Formula  Space group  Functional  Eu²⁺ 5d-4f PL energy (est.) [eV]
RbKSi2H6  R-3m  r2SCAN+U ΔSCF estimate, scaled to measurement (by force constants at a structure that a learned potential relaxed and DFT didn't)  2.24